CrTi2HfN4 (space group R3m)
functional: PBEsol+DMFT
largest lasting moment of a d shell in the paramagnet: 1.859 μB
largest instantaneous moment of a d shell: 2.408 μB

InAlSb2 (space group I-42d), interstitial Al
functional: r2SCAN+rVV10 with HSE06 band edges
transition level above valence band (+1/0): 1.32 eV
transition level below conduction band (+1/0): 0.01 eV

TiCl₃ (space group P-1)
functional: r2SCAN+U+rVV10
field gradient Vzz (Ti): 6.54 ×10²¹ V/m²
field gradient's asymmetry (Ti): 0.00
quadrupole coupling size (Ti): 39.1 MHz
highest NQR line (Ti): 8.37 MHz

AcHS (space group P6₃/mmc), at 300 K
functional: r2SCAN meta-GGA
frequency below which heat is carried in 100 nm grains (50%): 79 cm-1
frequency below which heat is carried in 100 nm grains (90%): 145 cm-1

Ti₂CN (space group P3m1), vanadium-for-Ti substitution (site 6 of 6), 1 in 24
functional: HSE06 hybrid DFT
density of states within about 0.4 eV of the Fermi level: 0.204 states/eV per atom
spin polarisation near the Fermi level: 0.45 %
largest spin moment on one atom: 1.899 μB

Lu₂Se₂S (space group Fddd)
functional: r2SCAN+rVV10
difference 1/ε∞ − 1/ε0 behind the cooling: 0.0888

Ca9Nb7O24 (space group P-1), (110) surface
functional: r2SCAN meta-GGA
surface energy: 1.23 J/m²

LaMgRu (space group P-62m)
functional: r2SCAN meta-GGA
quadrupole coupling size (Mg): 3.92 MHz
highest NQR line (Mg): 1.17 MHz

TiPtPb (space group F-43m)
functional: AM05
energy of formation: -0.41 eV per atom

2D heterostructure GaTe/PbI₂
functional: r2SCAN+rVV10
binding energy: 9.55 meV/Å²
spacing: 3.854 Å
interface dipole: 0.019 eV

Co₂N (space group Pnnm)
functional: r2SCAN meta-GGA
largest spin moment within a sphere: 1.10 μB
best other order less best altermagnet: -43 meV per magnetic atom

UIrSn (space group P-62m), 193Ir nuclear gamma resonance (NGR) spectrum
functional: r2SCAN meta-GGA
mean isomer shift against Ir metal: 1.07 mm/s

C₅H₄CuO₄ (space group P4₁2₁2)
functional: r2SCAN+rVV10
mean Bader charge (Cu): 1.24 e
mean Bader charge (H): 0.09 e
mean Bader charge (C): 0.65 e
mean Bader charge (O): -1.21 e

TeO₂ (space group C2/c), point defect Sb_Te
functional: r2SCAN+rVV10 with HSE06 band edges
transition level above valence band (0/-1): 1.13 eV
transition level below conduction band (0/-1): 2.64 eV

Na₅UO₆ (space group C2/m)
functional: r2SCAN meta-GGA
site moments (U): 0.06 μB

CaCu₂GaGe (space group Imm2)
functional: r2SCAN meta-GGA
field gradient Vzz (Ca): 1.32 ×10²¹ V/m²
field gradient's asymmetry (Ca): 0.24
quadrupole coupling size (Ca): 1.30 MHz
highest NQR line (Ca): 0.277 MHz
field gradient Vzz (Ga): 1.73 ×10²¹ V/m²
field gradient's asymmetry (Ga): 0.81

YPt₂Si (space group Pnma)
functional: r2SCAN meta-GGA
elastic constant (C11): 240 GPa
elastic constant (C12): 130 GPa
elastic constant (C13): 104 GPa
elastic constant (C22): 337 GPa
elastic constant (C23): 108 GPa
elastic constant (C33): 194 GPa

amorphous YO (atomic ratio Y:O = 40:60), point defect Si_O
functional: HSE06 hybrid DFT
remark: this method missed its lab check; a learned potential made the glass; only 2 of 6 sites gave a value
standard deviation over sites of the vertical level above valence band (charge +2 to +1): 0.54 eV

cubic BaF₂(111) covered by cubic BaO(100)
functional: r2SCAN+rVV10 with HSE06 band edges
valence offset (film less substrate): 4.69 eV
conduction offset (film less substrate): -0.922 eV

Na4Mn2O5 (space group Fddd)
functional: r2SCAN meta-GGA
Neel temperature: 152 K
mean field temperature: 487 K
Curie Weiss temperature: -459 K
magnon bandwidth: 67 meV
fastest magnon speed: 25 km/s
slowest magnon speed: 1.6 km/s

Sc₂Mn₂CSi₂ (100) (space group I4/mmm), 9.4 Å film
functional: PBEsol+DMFT
calculated band gap: 0.00 eV

CoIn6 (space group P4/mmm)
functional: HISS
volume: 22.6 Å³ per atom

Hf₁₆Mo₁₆(CN)C₃₁ (space group R3m), no spin
functional: r2SCAN meta-GGA
energy of formation: -0.46 eV per atom

Hf4SnC2Se (space group P-6m2)
functional: MACE-MPA-0 (machine-learned potential)
volume: 16.8 Å³ per atom